{"compound": "rhombohedral GaBiF₆", "space_group": "R3̄", "method": "r²SCAN", "C15 [GPa]": -13.8}